Computed values

## B$_{2}$FO$_{4}$Sb in P3$_{2}$, trigonal, conduction-band electrons
HSE06+SOC results
peak τ-scaled power factor σS²/τ at 300 K: 8.8 ×10¹⁰ W/(m K² s)
peak τ-scaled power factor σS²/τ at 600 K: 11 ×10¹⁰ W/(m K² s)
peak τ-scaled power factor σS²/τ at 900 K: 12 ×10¹⁰ W/(m K² s)